DFT results

- ZrCaSe₃ (#62), at the lattice parameters of SrZrSe₃: HSE03 calculated E_g^dir 1.038 eV
- RhCoTi₂ (#123): r2SCAN + spin-orbit coupling m_orb(Ti) for M ∥ c -0.004 Bohr magnetons, m_orb(Co) for M ∥ c 0.043 Bohr magnetons, orbital contribution to the Ti magnetic moment with spins oriented along the a axis -0.002 Bohr magnetons, orbital contribution to the Co magnetic moment with spins oriented along the a axis 0.043 Bohr magnetons
- Sc₆Te₃SeS₂ (#12): r²SCAN enthalpy of formation -1.66 eV/atom
- Sr₂BaO₃ (#71): r²SCAN net spin moment 0.00 μB per atom
- PtB (#164): r²SCAN Pt 5d partial density of states at the Fermi level per eV per Pt atom 0.078, B 2p partial density of states at the Fermi level per eV per B atom 0.037
- CsNiRhF6 (P312): r2SCAN+U net spin moment 0.22 μB per atom
- rutile-type MnF₂: r²SCAN enthalpy of formation -2.89 eV/atom; vs lab value: formation enthalpy = -795.5 kJ/mol (298 K)
- ThCuRbTe₃ (#63): HSE06 calculated min. direct gap 1.79 eV, calculated E_g^SOC 1.52 eV, calculated spin-orbit-corrected direct band-gap energy 1.62 eV